DFT results

With HSE06, we obtain for BaLa₃Ni₂O₈ [Amm2, no. 38] a calculated direct gap E_g^dir of 1.46 eV. Calculations on Sr₃Pa₂MgP₆ [C2/m, no. 12] with r2SCAN+rVV10 yield a ΔE_hull of 46 meV atom⁻¹, a cohesive energy of the solid of 4.86 eV atom⁻¹, a calculated density of 5.14 g cm⁻³ and a formation energy with SOC of -1.319 eV atom⁻¹. Calculations on the a-Y₀.₅Zr₀.₅O₁.₅N₀.₁₇/4H-SiC interface with r2SCAN (remark: a learned potential made the glass) yield a gate dielectric density of 5.09 g cm⁻³ and a high-frequency dielectric constant of the insulator of 4.34. Calculations on Sc₂Co₅NiB₂ [P4/mbm, no. 127] with r2SCAN yield a spontaneous magnetization of 0.31 T and a spin polarization at the Fermi level of -44 %. With r2SCAN + spin-orbit coupling, we obtain for VAuGa [P2₁/m, no. 11] a magnetocrystalline anisotropy K of 0.48 MJ/m³ and a magnetocrystalline anisotropy energy of 0.14 meV per magnetic atom. With r2SCAN+rVV10, we obtain for C₈H₆N₂O₂ [P1̄, no. 2] an elastic tensor component C11 of 17.3 GPa, an elastic tensor component C12 of 9.6 GPa, an elastic tensor component C13 of 10.1 GPa, an elastic tensor component C22 of 43.4 GPa, an elastic tensor component C23 of 18.9 GPa and an elastic tensor component C33 of 30.8 GPa. Calculations on CaMn₄Ge₆ [I4̄2m, no. 121] with r2SCAN yield a plasma frequency of 1.19 eV, an rms Fermi velocity ⟨v_F²⟩^(1/2) of 1.76 ×10⁵ m/s, a ρ_0λ product of 67.5 ×10⁻¹⁶ Ω m², a min. plasma freq. of 1.17 eV, a largest intraband plasma frequency of 1.22 eV and a product of resistivity and electron mean free path along the most favourable axis of 64.6 ×10⁻¹⁶ Ω m². With r2SCAN+D3(BJ), we obtain for AuS (gold monosulfide) [Fm3̄m, no. 225] an atomic volume of 17.6 Å3/atom. Calculations on La₄Au₂In₅ [P2/m, no. 10] with r2SCAN yield a lightness (L*) of 80, a color coordinate a* of 0.00, a CIELAB b* (+ yellow, − blue) of 9 and a CIELAB chroma of 9. With r2SCAN+rVV10, we obtain for CaHgUBr6 [P-31c] a μ_U of 1.97 Bohr magnetons. Calculations on TaNb₆W₅ [Immm, no. 71] with r2SCAN yield a calculated fundamental gap including spin–orbit effects of 0.00 eV. Calculations on a neutral Nb vacancy (site 1 of 2) in Nb5MoSn2 [P-4m2] (32-atom cell) with r2SCAN yield a density of states within about 0.4 eV of the Fermi energy of 0.870 states/eV per atom. Calculations on a Cl-on-O substitution neighboring a Zn-on-Al substitution (ClO–ZnAl) in alpha-alumina [R3̄c, no. 167] with r2SCAN (remark: at or just beyond a band edge in HSE06) yield a (0/−2) CTL above the VBM of 7.31 eV. With the study of doping limits (r2SCAN+rVV10, against HSE06's band edges), we obtain for SrSm2Se4 [I-42d] an n-type doping limit below the conduction band minimum of 0.26 eV and a VBM-referenced Fermi energy at the hole-doping limit of 1.07 eV. With OFR2, we obtain for Cs₂SO₃ [P3̄m1, no. 164] an electron band mass of 1.12 m0. With r2SCAN+D3(BJ), we obtain for Sc2Bi2Sb2Te9 [Cm] an atomic volume of 32.9 Å3/atom.